DFT results

When MnRuPdAl (F-43m, #216) is calculated with PET-OMat-S (machine-learned potential) (remark: not the ground state), the bulk modulus B_0 is 176 GPa.
We ran r²SCAN+rVV10 on a-InGaZnWOx (In:Ga:Zn:W = 60:17:13:10) (remark: a learned potential made the glass) and found that its material density is 6.609 g cm⁻³, its Young's modulus is 105.365 GPa, its ⟨CN_cation⟩ is 5.350, its average bond length is 2.081 Å and its ΔE_f is -1.872 eV/atom.
We ran r²SCAN and r²SCAN+rVV10 on Ba2Ca2As2O (I4/mmm) and found that its high-frequency dielectric constant is 7.45, its ionic dielectric constant ε_ion is 12.9, its refr. index is 2.73, its optical birefringence is 0.260, its sub-gap reflectivity R is 0.215 and its high-frequency polarizability α_∞ is 30.3 Å³ per formula unit.
When CaLaFe2Ge4 (P1, #1) is calculated with DFT-r2SCAN, the density of states at the Fermi energy is 0.44 per eV per atom.